r²SCAN+U predicts that a chemically disordered alloy of (NiₓMg₁₋ₓ)₂GeO₄ (x = 0.375) (space group Fd3̄m) has a heat of mixing of -6.0 meV/atom, an alloy interaction parameter of -0.090 eV per shared site, a net spin magnetic moment per atom of 0.00 Bohr magnetons per atom, a density of 5.01 g/cm^3 and a volume in excess of the Vegard's law prediction of -0.1 %. r²SCAN predicts that a chemically disordered alloy of NbₓTa₁₋ₓFeP (x = 0.75) (space group Pnma) has a heat of mixing of -0.5 meV/atom, an alloy interaction parameter of -0.009 eV per shared site, a density of 8.91 g/cm^3 and a volume in excess of the Vegard's law prediction of 0.0 %. r²SCAN predicts that a chemically disordered alloy of GaₓFe₁₋ₓN (x = 0.75) (space group F4̄3m) has a heat of mixing of 54.2 meV/atom, an alloy interaction parameter of 0.578 eV per shared site, a density of 5.84 g/cm^3 and a volume in excess of the Vegard's law prediction of 1.3 %. r²SCAN+rVV10 predicts that a random alloy of Bi8Te6.75Se2.25 (space group R-3m) has a heat of mixing of 6.4 meV/atom, an alloy interaction parameter of 0.065 eV per shared site, a density of 7.86 g/cm^3 and a volume in excess of the Vegard's law prediction of 0.2 %. r²SCAN gives a chemically disordered alloy of (GdₓHo₁₋ₓ)₂Ti₂O₇ (x = 0.75) (space group Fd3̄m) (remark: The cell didn't keep the structure that is given, since the atoms of one kind of site moved 0.09 Å together, so its values are those of a distorted form) a heat of mixing of 0.4 meV/atom, an alloy interaction parameter of 0.010 eV per shared site, a net spin moment μ_spin not counting the holmium 4f electrons of 0.00 Bohr magnetons per atom, a density of 6.68 g/cm^3 and a volume in excess of the Vegard's law prediction of 0.1 %. r²SCAN+rVV10 gives a chemically disordered alloy of (BiₓTb₁₋ₓ)₂S₃ (x = 0.25) (space group Pnma) a heat of mixing of 18.2 meV/atom, an alloy interaction parameter of 0.243 eV per shared site, a density of 6.57 g/cm^3 and a volume in excess of the Vegard's law prediction of -0.8 %. r²SCAN predicts that a random alloy of HfMnAl (space group P63/mmc) has a heat of mixing of -24.7 meV/atom, an alloy interaction parameter of -0.148 eV per shared site, a density of 8.68 g/cm^3 and a volume in excess of the Vegard's law prediction of 1.0 %. r²SCAN predicts that a chemically disordered alloy of Al₃.₇₅Fe₀.₂₅C₃ (space group R3̄m) has a heat of mixing of 39.9 meV/atom, an alloy interaction parameter of 1.191 eV per shared site, a density of 3.12 g/cm^3 and a volume in excess of the Vegard's law prediction of 1.2 %. r²SCAN+rVV10 predicts that a chemically disordered alloy of WₓMo₁₋ₓS₂ (x = 0.238) (space group P6₃/mmc) has a heat of mixing of -1.1 meV/atom, an alloy interaction parameter of -0.019 eV per shared site, a density of 5.54 g/cm^3 and a volume in excess of the Vegard's law prediction of 0.0 %.